Computed values

- sarcopside-type cobalt(II) phosphate: r²SCAN+U largest phonon frequency in the Brillouin zone 1145 1/cm, highest LO phonon frequency at Γ 1145 1/cm, mean phonon frequency 459 1/cm, Debye characteristic temperature from the first moment of the phonon spectrum 881 K, largest phonon band gap 252 1/cm, zero-point vibrational energy (ZPVE) 85.5 meV per atom
- AlSnSbO6 [P-31c]: r2SCAN meta-GGA largest phonon frequency in the Brillouin zone 785 1/cm, highest LO phonon frequency at Γ 785 1/cm, mean phonon frequency 433 1/cm, Debye characteristic temperature from the first moment of the phonon spectrum 830 K, largest phonon band gap 18 1/cm, zero-point vibrational energy (ZPVE) 80.5 meV per atom
- InGa2MoO6 [C2/c]: r²SCAN+U largest phonon frequency in the Brillouin zone 753 1/cm, highest LO phonon frequency at Γ 748 1/cm, mean phonon frequency 370 1/cm, Debye characteristic temperature from the first moment of the phonon spectrum 711 K, largest phonon band gap 0 1/cm, zero-point vibrational energy (ZPVE) 68.9 meV per atom
- ZnAl2TeSe3 [P1]: r²SCAN+rVV10 largest phonon frequency in the Brillouin zone 388 1/cm, highest LO phonon frequency at Γ 387 1/cm, mean phonon frequency 187 1/cm, Debye characteristic temperature from the first moment of the phonon spectrum 360 K, largest phonon band gap 89 1/cm, zero-point vibrational energy (ZPVE) 34.9 meV per atom
- BaNd2ZnS5 [I4/mcm]: r2SCAN meta-GGA largest phonon frequency in the Brillouin zone 399 1/cm, highest LO phonon frequency at Γ 399 1/cm, mean phonon frequency 168 1/cm, Debye characteristic temperature from the first moment of the phonon spectrum 322 K, largest phonon band gap 54 1/cm, zero-point vibrational energy (ZPVE) 31.2 meV per atom
- copper nitrate [Pmn2_1]: r2SCAN meta-GGA largest phonon frequency in the Brillouin zone 1546 1/cm, highest LO phonon frequency at Γ 1546 1/cm, mean phonon frequency 558 1/cm, Debye characteristic temperature from the first moment of the phonon spectrum 1070 K, largest phonon band gap 280 1/cm, zero-point vibrational energy (ZPVE) 103.7 meV per atom
- Ag(XeF2)2(PF6) [I4/mcm]: r²SCAN+rVV10 largest phonon frequency in the Brillouin zone 853 1/cm, highest LO phonon frequency at Γ 838 1/cm, mean phonon frequency 293 1/cm, Debye characteristic temperature from the first moment of the phonon spectrum 562 K, largest phonon band gap 156 1/cm, zero-point vibrational energy (ZPVE) 54.5 meV per atom
- Ba4Te3Se [Pmmm]: r²SCAN+rVV10 largest phonon frequency in the Brillouin zone 151 1/cm, highest LO phonon frequency at Γ 151 1/cm, mean phonon frequency 85 1/cm, Debye characteristic temperature from the first moment of the phonon spectrum 163 K, largest phonon band gap 0 1/cm, zero-point vibrational energy (ZPVE) 15.8 meV per atom